crystal & theory & remark & result & measured \\
\hline
palladium (111)/tungsten trioxide (010) (monoclinic tungsten trioxide type) & r2SCAN+rVV10 with HSE06 band edges & - & electron injection barrier 0.13 eV & - \\
Fm-3m hafnium oxide (111) with an I4/mmm La$_2$BiO$_2$ (101) overlayer & r2SCAN+rVV10 with HSE06 band edges & this method failed a lab check: a barrier's change between two metals on one substrate & electron injection barrier 0.490 eV; hole injection barrier 4.94 eV & - \\
P63/mcm Ta5N6(0001) on Pnma ScAlO3(110) & r2SCAN+rVV10 with HSE06 band edges & this method failed a lab check: a barrier's change between two metals on one substrate & electron injection barrier 3.01 eV; hole injection barrier 3.53 eV & - \\
rhodium (001)/alumina (11−20) (corundum structure) & r2SCAN+rVV10 with HSE06 band edges & - & electron injection barrier 3.64 eV & - \\
Pt(111) on K-ended KMgF3(001) (cubic perovskite structure) & r2SCAN+rVV10 with HSE06 band edges & - & electron injection barrier 6.40 eV & - \\
Pm-3m strontium titanate (110) with a P6$_3$/mcm Hf$_5$Si$_3$ (10-10) overlayer & r2SCAN+rVV10 with HSE06 band edges & this method failed a lab check: a barrier's change between two metals on one substrate & electron injection barrier 0.08 eV; hole injection barrier 3.25 eV & - \\
interface between YGa$_6$ and germanium (110) & r2SCAN with HSE06 band edges & this method failed its lab check & electron injection barrier 0.13 eV; hole injection barrier 0.52 eV & - \\
film of a-Al$_{0.9}$B$_{0.1}$O$_{1.5}$ on gallium nitride & r2SCAN with hybrid band edges & a learned potential made the glass; this method failed a lab check: barrier for electrons & electron injection barrier 2.645 eV & - \\
P-3m1 Cs$_2$PtC$_2$ (10-10) with a Fm-3m scandium arsenide (100) overlayer & r2SCAN+rVV10 with HSE06 band edges & this method failed a lab check: a barrier's change between two metals on one substrate & electron injection barrier 1.33 eV; hole injection barrier 0.18 eV & - \\
HfRu on Si(110) & r2SCAN with HSE06 band edges & this method failed its lab check & electron injection barrier 0.65 eV; hole injection barrier 0.47 eV & - \\
I4/mmm barium orthoplumbate (001) with a Fm-3m iridium (100) overlayer & r2SCAN+rVV10 with HSE06 band edges & this method failed a lab check: a barrier's change between two metals on one substrate & electron injection barrier -0.22 eV; hole injection barrier 2.63 eV & - \\
interface between titanium phosphide and germanium (110) & r2SCAN with HSE06 band edges & this method failed its lab check & electron injection barrier 0.45 eV; hole injection barrier 0.21 eV & - \\
Fm-3m Pt(111) on I4/mmm Na4OI2(001) & r2SCAN+rVV10 with HSE06 band edges & this method failed a lab check: a barrier's change between two metals on one substrate & electron injection barrier 2.20 eV; hole injection barrier 1.52 eV & - \\
I-42d copper gallium sulfide (103) with an Im-3m niobium (100) overlayer, coincidence cell 3 & r2SCAN+rVV10 with HSE06 band edges & this method failed a lab check: a barrier's change between two metals on one substrate & electron injection barrier 1.26 eV; hole injection barrier 0.923 eV & - \\
Zr2Si on Si(111), with segregated Pd & r2SCAN with HSE06 band edges & this method failed its lab check & electron injection barrier 0.47 eV; hole injection barrier 0.64 eV & - \\
nickel (001)/zirconia (001) (tetragonal zirconia structure) & r2SCAN+rVV10 with HSE06 band edges & - & electron injection barrier 1.35 eV & Ni on ZrO2: Schottky barrier for electrons 3.2 eV (ALD film on (100) Si, internal photoemission) \\